Simulation summary

formula; method; remark; result
Ti2GaN(0001) [P6_3/mmc] on SiGe(110) [F-43m]; r2SCAN+rVV10; this method failed a lab check: work of separation; work of separation 3.82 J/m²
KBiS2(10-14) [R-3m] on BaMg2P2(10-11) [P-3m1]; r2SCAN+rVV10; -; "work of separation 0.740 J/m²; shortest distance across 2.47 Å; interface dipole 0.198 eV"
Fm-3m MgSe(100) on Fd-3m Si(100); r2SCAN+rVV10; -; "work of separation 0.814 J/m²; shortest distance across 2.72 Å; interface dipole -1.21 eV"
NiSi(011) [Pnma] on CaZn2As2(10-11) [P-3m1]; r2SCAN+rVV10; this method failed a lab check: work of separation; work of separation 1.49 J/m²